DFT results

Formula, Space group, Functional, Remark, Electron band mass [m₀]
Ba₂LaTaO₆, P2₁/c, r2SCAN, -, 0.83
AgCuAl2S4, I-42m, HSE06, -, 0.25
RbCdAsCl₆, P312, r²SCAN+rVV10, -, 1.80
Ti₂SnPtS₈, P3m1, GLLB-SC, -, 0.97
Hg₂SICl, C2/m, r²SCAN+rVV10, -, 0.29
MgHgBe₂Te₄, R3m, r2SCAN, doubtful, 0.15
InAlSe2, C2/c, r²SCAN+rVV10, -, 0.24
BaEuI2F2, P4mm, r²SCAN+rVV10, -, 0.53
LiNbSe₃, R3̄, SCAN+rVV10, -, 0.80
SrOsTeO₆, P312, r2SCAN, -, 5.30
K₂Te₅, C2/m, r2SCAN, -, 0.16
Ca₂LaAgF₈, I4/mmm, r2SCAN, -, 0.64
CdPb₃Se₂STe, Cm, PBEsol, -, 0.36
SnGeSi8, Cm, SCAN, -, 0.25
K2NaAlO3, Cmme, r2SCAN, -, 0.44
CuMoO₃F₂, P2₁/m, r2SCAN, -, 16.00